BBr3 (space group P63/m) (at 8 GPa) was studied in PBEsol+D3, where its C33 equals 79.22 GPa, its C44 equals 15.53 GPa and its Voigt-Reuss-Hill Poisson ratio ν_VRH equals 0.292.

Y2O2Te (space group I4/mmm) was studied in r2SCAN, where its C33 equals 135.1 GPa, its C44 equals 21.41 GPa, its Voigt-Reuss-Hill Poisson ratio ν_VRH equals 0.289, its vL (polycrystal) equals 4.938 km s⁻¹, its transverse acoustic velocity vT in polycrystalline form equals 2.691 km s⁻¹ and its θD from the mean sound velocity equals 333.7 K.

K2AgF3 (space group P-3m1) was studied in PBEsol, where its C33 equals 55.17 GPa, its C44 equals 6.65 GPa, its Voigt-Reuss-Hill Poisson ratio ν_VRH equals 0.429, its vL (polycrystal) equals 3.683 km s⁻¹, its transverse acoustic velocity vT in polycrystalline form equals 1.297 km s⁻¹ and its θD from the mean sound velocity equals 170.5 K.

KGeO6I (space group P312) was studied in PBEsol, where its C33 equals 52.01 GPa, its C44 equals 15.81 GPa, its Voigt-Reuss-Hill Poisson ratio ν_VRH equals 0.280, its vL (polycrystal) equals 4.902 km s⁻¹, its transverse acoustic velocity vT in polycrystalline form equals 2.710 km s⁻¹ and its θD from the mean sound velocity equals 366.3 K.

RbKNaAs (rubidium potassium sodium arsenide) (space group P63mc) was studied in PBEsol, where its C33 equals 22.18 GPa, its C44 equals 9.18 GPa, its Voigt-Reuss-Hill Poisson ratio ν_VRH equals 0.246, its vL (polycrystal) equals 3.229 km s⁻¹, its transverse acoustic velocity vT in polycrystalline form equals 1.874 km s⁻¹ and its θD from the mean sound velocity equals 192.0 K.

Within AM05, C-type Lu2O3 is found to have a C33 of 236 GPa, a C44 of 79.4 GPa and a C66 of 79.4 GPa.

Within PBEsol, WIr3O8 (tungsten iridium oxide) (space group R-3) is found to have a C33 of 458.7 GPa, a C44 of 159.3 GPa, a Voigt-Reuss-Hill Poisson ratio ν_VRH of 0.301, a vL (polycrystal) of 6.431 km s⁻¹, a transverse acoustic velocity vT in polycrystalline form of 3.433 km s⁻¹ and a θD from the mean sound velocity of 534.7 K.

Ag3AuTeSe (space group R3) was studied in PBEsol, where its C33 equals 165.6 GPa, its C44 equals 7.14 GPa, its Voigt-Reuss-Hill Poisson ratio ν_VRH equals 0.405, its vL (polycrystal) equals 2.914 km s⁻¹, its transverse acoustic velocity vT in polycrystalline form equals 1.166 km s⁻¹ and its θD from the mean sound velocity equals 138.6 K.

Within r²SCAN+rVV10, SiBi4Se7 (space group P-3m1) is found to have a C33 of 41.07 GPa, a C44 of 21.01 GPa and a Voigt-Reuss-Hill Poisson ratio ν_VRH of 0.239.

Within PBEsol, Hf4ZnN2S (space group P-6m2) is found to have a C33 of 282.1 GPa, a C44 of 127.7 GPa, a Voigt-Reuss-Hill Poisson ratio ν_VRH of 0.252, a vL (polycrystal) of 5.123 km s⁻¹, a transverse acoustic velocity vT in polycrystalline form of 2.949 km s⁻¹ and a θD from the mean sound velocity of 399.0 K.

NaCdBr3 (space group R-3) was studied in PBEsol, where its C33 equals 31.20 GPa, its C44 equals 7.97 GPa, its Voigt-Reuss-Hill Poisson ratio ν_VRH equals 0.356, its vL (polycrystal) equals 2.841 km s⁻¹, its transverse acoustic velocity vT in polycrystalline form equals 1.342 km s⁻¹ and its θD from the mean sound velocity equals 146.9 K.

Within PBEsol, Sc5SiTe4 (space group I4/m) is found to have a C33 of 178.5 GPa, a C44 of 26.99 GPa, a Voigt-Reuss-Hill Poisson ratio ν_VRH of 0.270, a vL (polycrystal) of 4.723 km s⁻¹, a transverse acoustic velocity vT in polycrystalline form of 2.651 km s⁻¹ and a θD from the mean sound velocity of 306.3 K.